Computed values

formula & space group & method & unsigned on-site spin magnetic moment (Au, w/ SOC) [μ_B] \\
\hline
Ag2HgAuCl6 & P1 & r2SCAN+rVV10 & 0.40 \\